Simulation summary

Task: estimate the HSE06 hybrid DFT result for ordered In0.8Al0.2P0.8Sb0.2(11-20) surface [No. 8] (6.3 Å thick film).
Answer: computed direct gap Eg,dir 1.030 eV